DFT results

Al3RhS6 (R-3) by r2SCAN => static dielectric constant 15.6
Ba3PbCl4F4 (P4mm) by r2SCAN => nearest neighbours (Pb–F) 2.57 Å, nearest neighbours (Ba–F) 2.64 Å, nearest neighbours (Pb–Cl) 3.10 Å, nearest neighbours (Ba–Cl) 3.20 Å
PuI2Cl (Immm) by r2SCAN+rVV10 => nearest neighbours (Pu–Cl) 2.73 Å, nearest neighbours (Pu–I) 3.09 Å
LN-type zinc metatitanate, Zn_{i}, under the most favorable growth conditions for the defect by r2SCAN with HSE06 band edges (remark: further charges may be stable) => formation energy with Fermi level at valence band top (charge +2) -4.27 eV
Cs2NaIrF6 (R-3m) by r2SCAN + spin-orbit coupling => r2SCAN gap with the coupling 2.77 eV
Ba6InGaO10 (I-42m), +1.5% biaxial strain parallel to (001) by r2SCAN+D3(BJ) => density of states within about 0.4 eV of the Fermi level 1.097 states/eV per atom, energy relative to the unstrained cell 2.578 meV/atom, mean in-plane stress, positive in tension 1.507 GPa
CuSe2 (010) [Pnnm]/ScAl3N4 (010) [Cm] [wurtzite (11-20)] Schottky contact by r2SCAN+rVV10 with HSE06 band edges (remark: this method failed a lab check: a barrier's change between two metals on one substrate) => electron barrier 3.08 eV, hole barrier 1.96 eV
ZrTi3N3 (Cm) by PBEsol with the coupling to phonons => Sommerfeld coefficient γ 10.91 mJ/(mol K²)
La3Mg4Rh4 (Immm) by r2SCAN => nearest neighbours (Mg–Rh) 2.68 Å, nearest neighbours (La–Rh) 2.95 Å
In4NAs2P (R3m) by LDA => formation energy -0.05 eV/atom
Tutton salt Cs2Mn(SO4)2·6H2O by r2SCAN+U => distance to the next valence band of its spin 0.00 eV, distance to the valence top of the other spin 1.28 eV
cubic Na3PSe4 (I-43m) by r2SCAN => static dielectric constant 11.3
amorphous Si59Al31Ca10 oxide by r2SCAN+rVV10 (remark: a learned potential made the glass; this method failed its lab check; its conductivities tend to be low) => Allen-Feldman thermal conductivity (100 K) 0.425 W/(m K), Allen-Feldman thermal conductivity (150 K) 0.600 W/(m K), Allen-Feldman thermal conductivity (200 K) 0.723 W/(m K), Allen-Feldman thermal conductivity (250 K) 0.812 W/(m K), Allen-Feldman thermal conductivity (400 K) 0.967 W/(m K), Allen-Feldman thermal conductivity (500 K) 1.02 W/(m K)
FeNi3 (100) [Pm-3m] on top of Au (111) [Fm-3m], lattice match 2 by r2SCAN+rVV10 => work of separation 3.43 J/m², shortest distance across 2.59 Å, contact potential -0.441 eV
AgSi29N40 (P1) by r2SCAN => density 3.34 g/cm³, energy above competing phases 108 meV/atom, cohesive energy 5.84 eV/atom
Ga4GeP2Se (I-42m) by HSE06 => formation energy -0.42 eV/atom
Nb4NiPdS8 (P-1) by PBEsol => volume 16.4 Å³/atom
Co2NiAl (P4/mmm) by HSE06 => formation energy -0.37 eV/atom
Li2NiNpO6 (P1) by r2SCAN+U shifted to the HSE06 gap => refractive index at long wavelengths 2.63, electronic permittivity 6.91, refractive index at 589 nm 3.27, birefringence at long wavelengths 0.351, birefringence at 589 nm 0.957, onset of direct absorption at 1 per μm 1.87 eV
Be (0001) [P6_3/mmc] on top of LaZn (111) [Pm-3m] by r2SCAN+rVV10 => work of separation 2.51 J/m², shortest distance across 2.34 Å, contact potential 2.21 eV
Sr2CaAg3 (P4/mmm) by r2SCAN => volume 28.1 Å³/atom
o-hafnium(IV) oxide (Pca2_1), (Ta_{Hf}–H_{i}) defect complex by PBE0 (remark: some electrons of Ta_Hf–H_i(-5) may be the host's own) => transition level above valence band (-3/-5) 5.99 eV
KTe3O6F (R-3), 300 K by r2SCAN => lattice thermal conductivity (a) 1.4 W/(m K), lattice thermal conductivity (b) 1.4 W/(m K), lattice thermal conductivity (c) 0.50 W/(m K)
lithium metahafnate (C2/c) by HSE06 => volume 10.0 Å³/atom
HgCd2SeS2 (Cmc2_1) by HSE06 + spin-orbit coupling => undoped conductivity over relaxation time (a, 900 K) 0.0014 ×10¹⁸ per Ω m s, undoped conductivity over relaxation time (b, 900 K) 0.0013 ×10¹⁸ per Ω m s, undoped conductivity over relaxation time (c, 900 K) 0.0014 ×10¹⁸ per Ω m s
ordered MnAs0.75P0.25 (Pmm2) by r2SCAN => states at the Fermi level per eV per atom of its element (Mn 3d) 0.45, states at the Fermi level per eV per atom of its element (As 4s) 0.026, states at the Fermi level per eV per atom of its element (As 4p) 0.29, states at the Fermi level per eV per atom of its element (P 3p) 0.32
Cd(ClO4)2 (P-3m1) by HSE06 => mean hole mass within the layers in HSE06 7.70 mₑ
La6BO6N3 (Cmcm) by r2SCAN => shear modulus 57.8 GPa, Young's modulus 152 GPa, Poisson ratio 0.31, density 6.48 g/cm³, hydrostatic bulk modulus 136 GPa, universal anisotropy index 0.69 [experimental value: density 6.437 g/cm³ (orthorhombic, calculated from X-ray cell)]
Sr3Ga2O5Cl2 (P212121) by r2SCAN => hole mass (along c) 11 m_e, hole mass (along a) 15 m_e, hole mass (along b) 18 m_e
BaSnN2 (I-42d) by r2SCAN (remark: signs depend on the cell's orientation) => piezoelectric strain coefficient (d14) 8.9 pC/N, piezoelectric strain coefficient (d36) 105 pC/N
Hf3Ti3In2 (Immm) by r2SCAN => nearest neighbours (Hf–Ti) 3.01 Å, nearest neighbours (In–In) 3.01 Å
La8SnSb5 (I-4) by r2SCAN+rVV10 => states at the Fermi level per eV per atom of its element (La 5d) 1.51, states at the Fermi level per eV per atom of its element (La 4f) 0.14, states at the Fermi level per eV per atom of its element (Sn 5s) 0.010, states at the Fermi level per eV per atom of its element (Sn 5p) 0.26, states at the Fermi level per eV per atom of its element (Sb 5s) 0.009, states at the Fermi level per eV per atom of its element (Sb 5p) 0.15